{"formula": "hexagonal Co3InGe2", "sg": "No. 191", "xc": "DFT-r2SCAN", "volume of the unit cell [Å³]": 86.10, "number of atoms in the cell": 6}
{"formula": "tetragonal LiSrN", "sg": "No. 131", "xc": "DFT-PBEsol", "volume of the unit cell [Å³]": 106.1, "number of formula units Z": 2}
{"formula": "SrGeOsO6", "sg": "P312", "xc": "DFT-r2SCAN", "volume of the unit cell (Z = 1) [Å³]": 120.7}
{"formula": "Ca3Au4Zn4", "sg": "Immm", "xc": "DFT-r2SCAN", "volume of the unit cell (Z = 2) [Å³]": 448.8}
{"formula": "BaLaO(BO3)", "sg": "P-6m2", "xc": "DFT-r2SCAN", "volume of the unit cell [Å³]": 110.7, "number of formula units Z": 1}
{"formula": "monoclinic PoOBr2", "sg": "No. 11", "xc": "r2SCAN+rVV10", "volume of the unit cell [Å³]": 219.0, "number of atoms in the cell": 8}
{"formula": "hexagonal LiCa3N", "sg": "No. 194", "xc": "r2SCAN+rVV10", "volume of the unit cell (Z = 2) [Å³]": 277.1}
{"formula": "rhombohedral Fe3Se3S", "sg": "No. 166", "xc": "DFT-r2SCAN", "volume of the unit cell (hexagonal axes) [Å³]": 810.0, "number of atoms in the cell": 42}
{"formula": "trigonal CdHgTe2", "sg": "No. 156", "xc": "Stillinger-Weber (force field)", "volume of the unit cell (4 atoms) [Å³]": 135.4, "volume per atom [Å³]": 33.85}
{"formula": "rhombohedral Y2In2Se", "sg": "No. 166", "xc": "DFT-PBEsol", "volume of the unit cell (hexagonal axes) [Å³]": 371.5, "number of atoms in the cell": 15}
{"formula": "monoclinic AlBiS2", "sg": "No. 13", "xc": "DFT-r2SCAN", "volume of the unit cell [Å³]": 176.4, "number of atoms in the cell": 8}
{"formula": "trigonal Cd6S5Te", "sg": "No. 156", "xc": "AM05", "volume of the unit cell [Å³]": 316.6, "number of atoms in the cell": 12}
{"formula": "monoclinic CsBC2F8", "sg": "No. 11", "xc": "DFT-r2SCAN", "volume of the unit cell (Z = 2) [Å³]": 360.2}
{"formula": "Zn2STe", "sg": "R3m", "xc": "PBE+D3", "volume of the unit cell (hexagonal axes, 12 atoms) [Å³]": 284.7}
{"formula": "monoclinic SbB3N4", "sg": "No. 8", "xc": "PET-OMat-S (machine-learned potential)", "volume of the unit cell [Å³]": 162.0, "number of formula units Z": 2}
{"formula": "orthorhombic Sc8In2AlGa", "sg": "No. 44", "xc": "MS-PBEl", "volume of the unit cell (24 atoms) [Å³]": 538.0}
{"formula": "orthorhombic Mn6Co5Ge", "sg": "No. 65", "xc": "PET-OMat-S (machine-learned potential)", "volume of the unit cell (Z = 2) [Å³]": 292.0}
{"formula": "SrRuSe3", "sg": "Imma", "xc": "MACE-MPA-0 (machine-learned potential)", "volume of the unit cell [Å³]": 460.6, "number of atoms in the cell": 20}
{"formula": "rhombohedral RaCd30S31", "sg": "No. 148", "xc": "r2SCANh", "volume of the unit cell (hexagonal axes, Z = 3) [Å³]": 3837}
{"formula": "trigonal Nb4V2Mo3", "sg": "No. 164", "xc": "DFT-r2SCAN", "volume of the unit cell [Å³]": 145.1, "number of atoms in the cell": 9, "volume per atom [Å³]": 16.12}
{"formula": "Cd3Pt4Li", "sg": "I4/mmm", "xc": "BEEF-vdW", "volume of the unit cell [Å³]": 275.3, "number of atoms in the cell": 16, "volume per atom [Å³]": 17.20}
{"formula": "trigonal LaAlO3 (lanthanum aluminum oxide)", "sg": "No. 156", "xc": "SevenNet-l3i5 (machine-learned potential)", "volume of the unit cell [Å³]": 68.91, "number of atoms in the cell": 5, "volume per atom [Å³]": 13.78}
{"formula": "tetragonal TaMo2", "sg": "No. 139", "xc": "DFT-r2SCAN", "volume of the unit cell (Z = 2) [Å³]": 97.92}
{"formula": "tetragonal Zr4TeSe3", "sg": "No. 107", "xc": "DFT (LDA)", "volume of the unit cell [Å³]": 330.3, "number of atoms in the cell": 16}